- antifluorite Ir2P, Ir 4f photoelectron line, reference: iridium, in space group 225: r2SCAN meta-GGA binding energy from the Fermi level 60.42 eV, binding energy shift -0.38 eV, initial state part of the shift -0.79 eV, screening part of the shift 0.41 eV
- A15 Ti3Au, Au 4f photoelectron line, reference: gold, in space group 225: r2SCAN meta-GGA binding energy from the Fermi level 85.05 eV, binding energy shift 1.05 eV, initial state part of the shift 1.35 eV, screening part of the shift -0.30 eV
- WC-type NbN (P-6m2), N 1s core level, reference: TiN, in space group 225: r2SCAN meta-GGA binding energy from the Fermi level 397.24 eV, binding energy shift 0.07 eV, initial state part of the shift -0.10 eV, screening part of the shift 0.16 eV
- phi-AgIn2 (I4/mcm), In 3d core level, reference: indium, in space group 139: r2SCAN meta-GGA binding energy from the Fermi level 443.87 eV, binding energy shift -0.03 eV, initial state part of the shift -0.05 eV, screening part of the shift 0.02 eV
- YCo2Sn2 (P21/m), Y 3d core level, reference: yttrium, in space group 194: r2SCAN meta-GGA binding energy from the Fermi level 156.56 eV, binding energy shift 0.76 eV, initial state part of the shift 0.55 eV, screening part of the shift 0.20 eV
- CsCl-type ScCo, Co 2p photoelectron line, reference: CoTe2, in space group 164: r2SCAN meta-GGA binding energy from the Fermi level 778.09 eV, binding energy shift 0.03 eV, initial state part of the shift 0.09 eV, screening part of the shift -0.06 eV